When Mo8Nb (space group #139) is calculated with r2SCAN, the energy above the ground-state hull is 2 meV per atom, the cohesive energy of the solid is 5.76 eV atom⁻¹, the density of states at the Fermi level is 0.45 per eV per atom, the bare Sommerfeld coefficient is 9.45 mJ/(mol K²) and the density ρ is 9.99 g/cc. When ZnHgS2 (space group #33) is calculated with r2SCAN, the molar heat capacity at constant volume at 50 K is 34.0 J/(mol K), the molar heat capacity at constant volume at 100 K is 59.2 J/(mol K), the molar heat capacity at constant volume at 200 K is 84.4 J/(mol K), the molar heat capacity at constant volume at 298 K is 92.0 J/(mol K), the molar heat capacity at constant volume at 600 K is 97.6 J/(mol K) and the molar heat capacity at constant volume at 1000 K is 99.2 J/(mol K). We ran r2SCAN on Ni2LuB2C (space group #139) and found that its energy above the ground-state hull is 0.0 meV per atom, its cohesive energy of the solid is 6.16 eV atom⁻¹, its density of states at the Fermi level is 0.54 per eV per atom, its bare Sommerfeld coefficient is 7.68 mJ/(mol K²) and its density ρ is 8.67 g/cc. Experiment gives Ni2LuB2C (I4/mmm) a Sommerfeld coefficient of 19.5 mJ/(mol K²) (single crystal). When Ga2MnSc (space group #63) is calculated with r2SCAN, the energy above the ground-state hull is 3 meV per atom, the cohesive energy of the solid is 3.72 eV atom⁻¹, the density of states at the Fermi level is 0.50 per eV per atom, the bare Sommerfeld coefficient is 4.76 mJ/(mol K²) and the density ρ is 5.88 g/cc.